r2SCAN meta-GGA run on Ti4IrIn (C2/m, #12) finished: ħω_p = 3.07 eV, root mean square (RMS) electron velocity on the Fermi surface = 3.19 ×10⁵ m/s, ρ0λ product = 17.5 ×10⁻¹⁶ Ω m², smallest principal plasma frequency = 1.93 eV, maximum plasma energy ħω_p = 3.82 eV, resistivity scaling figure of merit ρλ for the best axis = 11.1 ×10⁻¹⁶ Ω m²
r2SCAN meta-GGA run on Y3ScAg4 (P4/mmm) finished: ħω_p = 4.68 eV, root mean square (RMS) electron velocity on the Fermi surface = 5.66 ×10⁵ m/s, ρ0λ product = 13.1 ×10⁻¹⁶ Ω m², smallest principal plasma frequency = 4.19 eV, maximum plasma energy ħω_p = 4.90 eV, resistivity scaling figure of merit ρλ for the best axis = 11.8 ×10⁻¹⁶ Ω m²